Calculated properties

CeAg2In Heusler compound was studied in r2SCAN, where its unit cell volume (16 atoms) equals 363.4 Å³ and its volume per atom equals 22.71 Å³.

Within WC, CuInGeS4 [I-4, No. 82] is found to have a unit cell volume (14 atoms) of 304.5 Å³.